DFT results

## Pd8AgSb2 (space group Immm)
r2SCAN results
energy above the hull (EAH): 11 meV atom⁻¹
E_coh: 4.03 eV/atom
DOS at E_F: 0.31 per eV per atom
Sommerfeld parameter γ from the bare DOS at E_F: 7.9 mJ/(mol K²)
theoretical density: 10.93 g cm⁻³
formation enthalpy with spin-orbit coupling: -0.316 eV/atom

## Ba2EuPtO6 (space group Fm-3m)
r2SCAN results
energy above the hull (EAH): 0.0 meV atom⁻¹
E_coh: 5.21 eV/atom
DOS at E_F: 0.65 per eV per atom
Sommerfeld parameter γ from the bare DOS at E_F: 15.2 mJ/(mol K²)
theoretical density: 7.95 g cm⁻³
formation enthalpy with spin-orbit coupling: -2.340 eV/atom

## La2Ni4AlGe3 (space group P-4m2)
r2SCAN results
energy above the hull (EAH): 28 meV atom⁻¹
E_coh: 4.86 eV/atom
DOS at E_F: 0.68 per eV per atom
Sommerfeld parameter γ from the bare DOS at E_F: 16.1 mJ/(mol K²)
theoretical density: 7.35 g cm⁻³

## Mg3Ir2RuIn3 (space group P-62m)
PBEsol+DMFT results
Sommerfeld coefficient γ: 13.113 mJ/(mol K²)

## Co4Pt5In (space group P4/mmm)
PBEsol+DMFT results
Sommerfeld coefficient γ: 207.6 mJ/(mol K²)

## Zr4TiCu (space group P4/mmm)
r2SCAN results
energy above the hull (EAH): 54 meV atom⁻¹
E_coh: 5.23 eV/atom
DOS at E_F: 0.96 per eV per atom
Sommerfeld parameter γ from the bare DOS at E_F: 13.56 mJ/(mol K²)
theoretical density: 6.43 g cm⁻³

## LiBa2AlS4 (space group P21/m)
r2SCAN+rVV10 results
constant-volume heat capacity (Cv, 50 K): 55.2 J/(mol K)
constant-volume heat capacity (Cv, 100 K): 108.8 J/(mol K)
constant-volume heat capacity (Cv, 200 K): 160.0 J/(mol K)
constant-volume heat capacity (Cv, 298 K): 179.2 J/(mol K)
constant-volume heat capacity (Cv, 600 K): 193.6 J/(mol K)
constant-volume heat capacity (Cv, 1000 K): 197.6 J/(mol K)

## Ba3In2O5Te (space group P4/mmm)
a learned potential, harmonic, on a structure that the potential relaxed and DFT didn't results
upper-to-lower edge frequency ratio of the lowest phonon band gap (machine-learning potential, 1 if no gap): 1.11
zero-point vibrational energy (ZPVE) from a machine-learning interatomic potential: 41.9 meV atom⁻¹
harmonic lattice entropy at 298 K from ML force field phonons: 348 J/(mol K)